Simulation summary

Within r2SCAN+rVV10, Ba2ZnP2 (barium zinc phosphide) (Ibam) is found to have an E_hull of 0.0 meV per atom, a cohesive energy (E_coh) of 3.76 eV atom⁻¹ and a density of 4.73 g/cc.